Simulation summary

| formula | space group | method | result |
|---|---|---|---|
| orthorhombic Cd$_2$MgSSe$_2$ | #36 | MACE-MPA-0+D3(BJ) (machine-learned potential) | unit cell volume 640.0 Å³; number of atoms in the cell 24; volume per atom 26.67 Å³ |
| orthorhombic TiZrHf$_2$O$_8$ | #21 | MACE-MPA-0 (machine-learned potential) | unit cell volume (24 atoms) 331.4 Å³; volume per atom 13.81 Å³ |
| rhombohedral Ge$_2$SSe | #166 | PBE | unit cell volume (hexagonal axes) 255.3 Å³; number of formula units Z 3 |
| RhPt2Sn4 | C2/m | r2SCAN | unit cell volume 292.6 Å³; number of formula units Z 2; volume per atom 20.90 Å³ |
| Zn2PCl | Pna21 | HSE06 | unit cell volume 365.4 Å³; number of atoms in the cell 16 |
| tetragonal RbCsSe | #129 | PBEsol | unit cell volume 245.4 Å³; number of formula units Z 2; volume per atom 40.90 Å³ |
| bismuthinite (bismuth sulfide) | #62 | r²SCAN+D3(BJ) | unit cell volume 500.4 Å³; number of atoms in the cell 20 |
| tetragonal PdTiSb$_4$ | #97 | r2SCAN | unit cell volume (Z = 2) 263.8 Å³; volume per atom 21.98 Å³ |
| rhombohedral Al$_3$GaSc$_2$ | #166 | PBEsol | unit cell volume (hexagonal axes) 314.3 Å³; number of formula units Z 3 |
| CsRhCd4As2 | P4/mmm | r2SCAN | unit cell volume (Z = 1) 211.8 Å³ |
| high tridymite (silica) | - | Vashishta (force field) | unit cell volume 205.7 Å³; number of formula units Z 4 |
| orthorhombic Sn$_2$CSi$_5$ | #35 | PET-OMAD-S (machine-learned potential) | unit cell volume (16 atoms) 323.1 Å³; volume per atom 20.19 Å³ |
| monoclinic BiSnZnSb | #9 | PET-OMAD-S (machine-learned potential) | unit cell volume (16 atoms) 517.4 Å³ |
| Sc4CSe2S | I-4m2 | PBEsol | unit cell volume (16 atoms) 277.9 Å³; volume per atom 17.37 Å³ |
| La6Ir3Sn | P21/m | r²SCAN+rVV10 | unit cell volume (20 atoms) 600.4 Å³; volume per atom 30.02 Å³ |
| tetragonal PtW | #129 | MS-PBEl | unit cell volume (4 atoms) 61.15 Å³ |